| Formula | Method | Axial ZFS parameter [MHz] | Isotropic hyperfine coupling of ¹³C at C1 [MHz] | ¹³C dipolar hyperfine coupling b at C1 [MHz] |
|---|---|---|---|---|
| 3C-SiC:VV⁰ [side: Ge, back: Sn, strain (%): (+2, +2, +1)] | VASP (PBE) | 1416 | 77.3 | 20.1 |